Simulation summary

Crystal	Space group	Case	Method	Result
LiRuS3	R-3	-	PBEsol+DMFT	largest long-lived d-shell local moment in the paramagnetic state 0.201 Bohr magnetons; largest equal-time local magnetic moment of any d shell 1.542 Bohr magnetons; QP mass enhancement 1.132
rhombohedral Nb3O6Ti	R-3	-	r2SCAN+U	average volume of titanium atoms by Bader partitioning 7.1 Å^3; average volume of niobium atoms by Bader partitioning 12.1 Å^3; average volume of oxygen atoms by Bader partitioning 13.9 Å^3
tetragonal BFe2PSc	I4mm	-	r2SCAN + spin-orbit coupling	orbital moment μL of Sc for spins parallel to the c axis -0.003 Bohr magnetons
tetragonal CrCuFeO4	P4122	-	r2SCAN+U	dNN(Fe–O) 1.86 Å; dNN(Cr–O) 1.94 Å; dNN(Cu–O) 1.97 Å
orthorhombic Ba2F6Sr	Immm	electrons	r2SCAN + spin-orbit coupling	maximum PF/τ at room temperature 3.4 ×10¹⁰ W/(m K² s); maximum PF/τ at 600 K 11 ×10¹⁰ W/(m K² s); maximum PF/τ at 900 K 21 ×10¹⁰ W/(m K² s)
orthorhombic Au4BaLa	Cmmm	-	HSE06	volume 26.8 Å³ per atom
rhombohedral Ni3Sr	R-3m	-	r2SCAN	3d orbital population per Ni atom (occupied states) 8.9; centre of gravity of the occupied Ni 3d states with respect to the Fermi energy -1.72 eV
Bi3Mn2Sb3O14	R-3m	-	r2SCAN+U shifted to the HSE06 gap	real part of the refractive index at 589 nm with the electric field perpendicular to c 2.28; refractive index nc at 589 nm 2.26